Calculated properties

TlCuTiTe3 (P21/m) was studied in r2SCAN+rVV10, where its field gradient Vzz (Tl) equals 9.77 ×10²¹ V/m², its field gradient's asymmetry (Tl) equals 0.06, its field gradient Vzz (Cu) equals 1.38 ×10²¹ V/m², its field gradient's asymmetry (Cu) equals 0.11, its quadrupole coupling size (Cu) equals 7.36 MHz and its highest NQR line (Cu) equals 3.69 MHz.

ZnRh2Mo (P4/mmm) was studied in RPA@r2SCAN, where its energy of formation equals -0.33 eV/atom.

Sb2Se2S (R-3m) was studied in HSE06 with spin–orbit coupling, where its undoped Seebeck coefficient (300 K) equals -55 μV/K and its undoped Seebeck coefficient (600 K) equals -29 μV/K.

Within PET-OMat-S (machine-learned potential), CsScMnBr6 (P312) (remark: without LO-TO splitting) is found to have a top optical phonon of 249 cm-1.

Within hybrid DFT (HSE06), C12H14ClN5O2S (P-1) is found to have a calculated band gap of 4.47 eV.

Within PBEsol+DMFT at 600 K with a fixed double counting, paramagnetic, Ti3ZrC2 (P-3m1) is found to have a paramagnet's gap by DMFT of 0.0 eV, a mass enhancement by DMFT of 1.10, an electronic heat capacity coefficient γ by DMFT, per formula unit of 10.5 mJ/(mol K²), a largest instantaneous local moment along one axis by DMFT of 1.55 μB and a paramagnet's largest lasting local moment along one axis by DMFT of 0.10 μB.

Rb2UZrO6 (Fm-3m) was studied in r2SCAN shifted to the HSE06 gap, where its refractive index at long wavelengths equals 2.06, its electronic permittivity equals 4.26, its refractive index at 589 nm equals 2.13, its Abbe number equals 23, its onset of direct absorption at 1 per μm equals 4.33 eV and its calculated onset above band gap equals 0.56 eV.

Pt2AgSe3 (P-3m1) was studied in r2SCAN with spin–orbit coupling (remark: The undoped crystal's own electrons and holes change the coefficient by 10 μV/K or more up to 10¹⁹ per cm³ at 300 K, up to 10²⁰ at 600 K and up to 10²¹ at 900 K, and the second set's often at heavier doping and lower temperature too. Those values, of which some even have their sign reversed, hang on the gap, and on giving electrons and holes the same relaxation time. r2SCAN usually makes a gap too narrow. HSE06 gives these bands a gap of 0.55 eV), where its undoped Seebeck coefficient (300 K) equals -350 μV/K, its undoped Seebeck coefficient (600 K) equals -228 μV/K and its undoped Seebeck coefficient (900 K) equals -194 μV/K.